DFT results

Crystal; Space group; Method; Remark; Result
monoclinic PRuSb; P2₁/c, No. 14; DFT (r2SCAN); -; "energy above the hull (EAH) 102 meV per atom; cohesive energy per atom 4.46 eV/atom; density of states at the Fermi level 0.52 per eV per atom; Sommerfeld parameter γ from the bare DOS at E_F 3.66 mJ/(mol K²); volumetric mass density 7.53 g/cm^3; ΔE_f with SOC -0.385 eV/atom"
triclinic GaNOZn; P1, No. 1; DFT (r2SCAN); -; "energy above the hull (EAH) 91 meV per atom; cohesive energy per atom 4.05 eV/atom; density of states at the Fermi level 0.02 per eV per atom; Sommerfeld parameter γ from the bare DOS at E_F 0.20 mJ/(mol K²); volumetric mass density 5.85 g/cm^3"
half-Heusler PdSnTi; -; DFT (r2SCAN); -; "minimum optical phonon frequency ω_min at the Γ point (imaginary modes negative) 191.2 cm-1; average linear thermal expansion coefficient at 300 K 8.196 ×10⁻⁶ K⁻¹; overall Grueneisen parameter (T = 300 K) 1.635; constant-pressure heat capacity at 300 K 71.22 J/(mol K); standard entropy at 298.15 K 97.35 J/(mol K)"
orthorhombic Al₄Co₂Ni₃; Pmmm, No. 47; PBEsol+DMFT; -; Sommerfeld coefficient 118.89 mJ/(mol K²)
tetragonal Ge₂HfO₈Zr; I-4, No. 82; DFT (PBEsol); -; "mean electronic dielectric constant ε_∞ 4.823; average linear thermal expansion coefficient at 300 K 4.398 ×10⁻⁶ K⁻¹; overall Grueneisen parameter (T = 300 K) 1.031; constant-pressure heat capacity at 300 K 217.6 J/(mol K); standard entropy at 298.15 K 197.6 J/(mol K); direction-averaged n(0) 2.196"
HfO₂-ZrO₂-La₂O₃-Y₂O₃ glass (molar ratio 63.6:22.7:10.8:2.8); -; r²SCAN+rVV10; a learned potential made the glass; "vibrational entropy (300 K) 2.56 k_B per atom; zero-point energy (ZPE) 63.8 meV per atom"
rhombohedral Mo₂O₃; R-3c, No. 167; r²SCAN+U; -; "vibrational entropy S_vib at T = 50 K 4.0 J/(mol K); vibrational entropy S_vib at T = 100 K 19.0 J/(mol K); vibrational entropy S_vib at T = 200 K 56.0 J/(mol K); vibrational entropy S_vib at T = 298 K 90.0 J/(mol K); vibrational entropy S_vib at T = 600 K 165.0 J/(mol K); vibrational entropy S_vib at T = 1000 K 226.0 J/(mol K)"
ZrNiZn4; Pmma; PBEsol+DMFT at 600 K with a fixed double counting; -; "relative DMFT spectral weight of the magnetic ions at the poorer gap edge (taken as 0 for no gap or a gap set by a wide band) 0.00 %; electronic heat capacity coefficient by DMFT 7.14 mJ/(mol K²)"